{"formula": "SrIn2P2", "sg": "P21/m", "xc": "r2SCAN+rVV10", "volume of the unit cell [Å³]": 515.0, "number of atoms in the cell": 20, "volume per atom [Å³]": 25.75}
{"formula": "PbB2Se4", "sg": "I422, tetragonal", "xc": "DFT (PBEsol)", "unit cell volume [Å³]": 301.1, "number of atoms in the cell": 14}
{"formula": "γ-boron", "xc": "r2SCAN meta-GGA", "volume of the unit cell [Å³]": 195.4, "number of atoms in the cell": 28}
{"formula": "BaYZrN3", "sg": "C2/c", "xc": "HSEsol", "unit cell volume (Z = 4) [Å³]": 403.9, "volume per atom [Å³]": 16.83}
{"formula": "Co4HfZrSi4", "sg": "C2/m", "xc": "DFT (PBEsol)", "volume of the unit cell [Å³]": 261.2, "number of formula units Z": 2}
{"formula": "CuCoLi4N2", "sg": "P6/mmm, hexagonal", "xc": "r2SCAN+rVV10", "volume of the unit cell [Å³]": 86.16, "number of formula units Z": 1}
{"formula": "α-Sn", "sg": "Fd-3m", "xc": "r2SCAN meta-GGA", "unit cell volume [Å³]": 283.3, "number of atoms in the cell": 8}
{"formula": "HgCd3Se4", "sg": "P-43m, cubic", "xc": "PET-MAD-S 1.6 (machine-learned potential)", "unit cell volume (8 atoms) [Å³]": 232.8}